Simulation summary

compound	space group	theory	magnetic moment [μB/atom]
Ge1 Mn1 Ni6	P4/mmm, no. 123	r2SCAN	0.81
Cd1 K1 Pr1 Se3	Cmcm, no. 63	HISS	0.33